r2SCAN+rVV10 predicts that zinc gallium iodide (ZnGa₂I₄) (P2₁, monoclinic) has a magnetic moment of 0.00 μB per formula unit.
r²SCAN gives Tm2Ru2Sn (C2/c) (remark: 4f moments left out) a magnetic moment of 0.00 μB per formula unit.
r2SCAN+U predicts that Ni₂Cs₅B₃O₁₀ (P2, monoclinic) has a magnetic moment of 0.00 μB/formula unit.
r²SCAN predicts that sodium copper iridium sulfide (Na₂CuIr₂S₅) (R3m, rhombohedral) has a total magnetic moment of 0.00 μB per formula unit.
r²SCAN predicts that Li₂GeMoO₆ (R3, rhombohedral) has a total spin moment of 0.00 μB per formula unit.
r2SCAN+rVV10 gives ZrFe3 (P63/mmc) a total spin moment per formula unit of 6.01 μB.
r²SCAN predicts that intermetallic Co₅Pd₃ (P4/mmm, tetragonal) (remark: the magnetic order is undecided) has a net moment of 10.60 μB/formula unit.
r²SCAN gives Os₃As₂P₄ (Pnnm, orthorhombic) a net moment of 0.00 μB/formula unit.
r2SCAN+rVV10 predicts that barium hexafluoronickelate(IV) (BaNiF₆) (R3̄, rhombohedral) has a net moment per formula unit of 0.00 μB.
r2SCAN+rVV10 gives rhombohedral bismuth ferrite (R3c, rhombohedral) a total magnetic moment of 0.00 μB per formula unit.
r²SCAN gives AuZr₄C₂S (P6̄m2, hexagonal) a total spin moment per formula unit of 0.83 μB.
r2SCAN+rVV10 gives thallium silver zinc telluride (TlAgZn₃Te₅) (P1, triclinic) a magnetic moment of 0.00 μB per formula unit.
r²SCAN gives HgCuPd₆RhRuSc₁₀ (P4mm, tetragonal) a net magnetisation per formula unit of 0.00 Bohr magnetons.
vdW-DF-cx gives MnFe7B4 (Cmm2) (remark: another spin order may be lower) a magnetic moment of 11.67 μB per formula unit.
r²SCAN predicts that Zr6Ge2Si9P (P-1) has a net moment per formula unit of 0.00 μB.
r2SCAN+rVV10 gives Mg₂Ba₆Sb₂Te₅ (R3̄m, rhombohedral) a magnetic moment per formula unit of 0.00 μB.
r²SCAN gives silver zinc aluminum telluride (AgZn₂AlTe₄) (I4̄2m, tetragonal) a total spin moment of 0.00 μB/formula unit.
r2SCAN+rVV10 predicts that Hg₂AsCl (Pmma, orthorhombic) has a total spin moment of 0.00 μB per formula unit.
r²SCAN gives intermetallic Ti₅Hg (Pmmn, orthorhombic) (remark: the magnetic order is undecided) a total spin moment per formula unit of 0.00 μB.
r²SCAN gives TlSiTe₂ (I4̄2m, tetragonal) a net moment per formula unit of 0.00 μB.
r²SCAN predicts that intermetallic MgFeRh₂ (P4/mmm, tetragonal) has a magnetic moment per formula unit of 4.5 μB.
r²SCAN gives CaLuRh3Si (R-3m) a net magnetic moment of 0.00 μB per formula unit.
r²SCAN gives intermetallic ScMgPt₂ (Fm3̄m, cubic) a magnetic moment of 0.00 μB per formula unit.
HSE06+D3 gives chalcopyrite copper aluminum ditelluride a magnetic moment of 0.00 μB per formula unit.
r²SCAN gives Gd2Cu2Tl (Cmmm) a net moment per formula unit of 15.17 μB.
r2SCAN+rVV10 predicts that AlZnSbTe (Pmm2, orthorhombic) has a magnetic moment of 0.00 μB/formula unit.
r²SCAN gives thallium indium ditelluride (TlInTe₂) (I4̄2d, tetragonal) a net moment per formula unit of 0.00 μB.
r²SCAN gives full-Heusler SnHfNi₂ a total magnetic moment per formula unit of 0.00 μB.
r2SCAN+U gives titanium oxide (Ti₄O₅) (I4/m, tetragonal) a magnetic moment per formula unit of 0.00 μB.
r2SCAN+U predicts that cobalt gallium titanium oxide (CoGa₂TiO₆) (Ibca, orthorhombic) has a net magnetic moment of 0.00 μB per formula unit.
HSE predicts that zinc sulfate (ZnSO₄) (C222₁, orthorhombic) has a net magnetisation per formula unit of 0.00 Bohr magnetons.
HSE predicts that thulium manganese germanide (TmMn₂Ge₂) (I4/mmm, tetragonal) (remark: other calculations of this phase find no net moment) has a total magnetic moment of 9.31 μB per formula unit.